Simulation summary

compound	space group	theory	remark	formation energy per atom [eV per atom]
Cd2Zn4S3Se3	P3m1	PBEsol	-	-0.64
Sr3PbHf2O9 (strontium lead hafnium oxide)	P-3m1	PBEsol	-	-2.89
Bi2P4O13	C2/c	r2SCAN	-	-2.15
HfRuGe (hafnium ruthenium germanide)	Pnma	vdW-DF3-opt2	doubtful: it includes the strain energy of another functional's geometry	-0.70
Y-Mn-Pt-Ga compound Y2MnPt3Ga4	P-4m2	r2SCAN	-	-0.93
Mn-Co-Ga-Al compound MnCo3GaAl	P3m1	r2SCAN	-	-0.31
ZrMnSb (zirconium manganese antimonide)	F-43m	r2SCAN	-	-0.30
Pb4HgSe5	I4/mmm	HSE06	doubtful: it includes the strain energy of another functional's geometry	-0.49